Task: estimate the r2SCAN result for tetragonal Ir3RuLa2P4 (space group P-4m2, tetragonal).
Answer: n(La 5d) per atom summed over filled states 2.3, centroid of the occupied La 5d PDOS (EF = 0) -3.29 eV, n(La 4f) per atom summed over filled states 0.2, centroid of the occupied La 4f PDOS (EF = 0) -2.27 eV, n(Ru 4d) per atom summed over filled states 7.4 and centroid of the occupied Ru 4d PDOS (EF = 0) -2.77 eV

Task: estimate the r2SCAN result for cubic Sn4Pd4Ca3 (space group I-43m, cubic).
Answer: perceptual lightness L* 76, a* value 6, b* value 1 and CIE 1976 a,b chroma 6

Q: What does r2SCAN+rVV10 with HSE06 band edges give for selenium on the cadmium site (Se_Cd) in monoclinic CdMg2Se3 (space group Cc, monoclinic) (in the growth environment that most promotes this defect)?
A: The defect formation energy at mid-gap is 1.77 eV.

Task: estimate the r2SCAN result for tetragonal Rh2SrP2 (space group I4/mmm, tetragonal).
Answer: density of states at the Fermi energy 0.56 per eV per atom